r2SCAN run on Rh₃Sr₃Zn [Cmcm] finished: occupation n_4d per Rh atom = 8.8, centre of gravity of the occupied Rh 4d states with respect to the Fermi energy = -1.77 eV, occupation n_3d per Zn atom = 10, centre of gravity of the occupied Zn 3d states with respect to the Fermi energy = -6.94 eV
r2SCAN run on Mn₉Si₄Y [I4/mcm] finished: average QTAIM atomic volume of Y = 16.0 Å^3, average QTAIM atomic volume of Mn = 12.6 Å^3, average QTAIM atomic volume of Si = 16.6 Å^3
r2SCAN run on AlC₂Nb₃ [P6₃/mmc], Sᵢ finished: binding energy for single-S insertion = -0.96 eV, lattice volume expansion due to a single sulfur interstitial = 15.6 Å^3, total magnetic moment of the cell with one extra S atom relative to the pristine cell = 0.00 μ_B
r2SCAN run on Ag₃Ga₂Zn₄ [P3m1] finished: spectral width of the hyperbolic regime = 0.00 eV, mean interband ε″ (800–2500 nm) = 70
optB86b-vdW run on InLi₂NaRb₄Te₄ [I4̄2m] (remark: doubtful: it includes the strain energy of another functional's geometry) finished: formation energy from the elements = -0.91 eV atom⁻¹
r2SCAN run on IrMnNiV [Pmmm] (remark: metallic, and in good metals electrons carry most of the heat) finished: ratio of bulk to shear moduli (K/G) = 2.06, P-wave velocity VP = 5.29 km s⁻¹, transverse acoustic velocity = 2.87 km s⁻¹, mean sound velocity vm = 3.20 km s⁻¹, Debye temperature = 408 K, minimum lattice thermal conductivity κ_min = 1.1 W/(m·K)
r2SCAN run on Bi₈Cs₄Mg₃Mn₄Sc [P4₂/mmc] finished: net magnetic moment μ = 0.85 μB per atom
r2SCAN+SOC run on antiperovskite Sr3SnO [Pm-3m], holes (remark: The undoped crystal's own electrons and holes change the coefficient by 10 μV/K or more up to 10¹⁹ per cm³ at 300 K, up to 10¹⁹ at 600 K and up to 10²⁰ at 900 K, and the second set's often at heavier doping and lower temperature too. Those values hang on the gap, and on giving electrons and holes the same relaxation time. r2SCAN usually makes a gap too narrow. HSE06 gives these bands no gap) finished: Seebeck coefficient at 900 K and a carrier concentration of 1e+18 cm⁻³ = 15 μV/K, Seebeck coefficient at 900 K and a carrier concentration of 1e+19 cm⁻³ = 50 μV/K, Seebeck coefficient at 900 K and a carrier concentration of 1e+20 cm⁻³ = 118 μV/K